At the r2SCAN with HSE06 band edges level, a Ga vacancy (V_Ga) in Ga2SiS (I-42d) (defect formation energy minimized over growth conditions) (remark: further charges may be stable) shows a formation energy with Fermi level in mid gap of 1.54 eV. According to r2SCAN+rVV10 with HSE06 band edges, an As substitutional on Ge (As_Ge) in BaGeSiS4 (P2_1/m) (defect formation energy minimized over growth conditions) (remark: further charges may be stable) has a formation energy with Fermi level in mid gap of 1.34 eV.